monoclinic CuMnP2Se6 (space group C2, monoclinic) by r²SCAN+rVV10 => volume of the conventional unit cell 451.8 Å³, number of formula units Z 2
smithsonite (ZnCO3) by PET-OMat (a learned potential that was trained on PBE), at its own relaxed structure and not DFT's => volume of the conventional unit cell (hexagonal axes) 294.3 Å³, number of atoms in the cell 30
triclinic Pd72Si23As (space group P1, triclinic) by DFT (r2SCAN) => volume of the conventional unit cell (Z = 1) 1398 Å³, volume per atom 14.56 Å³
CsRb2CdF5 (space group Immm) by PET-OMat-S+D3(BJ) (machine-learned potential) => volume of the conventional unit cell (Z = 2) 386.2 Å³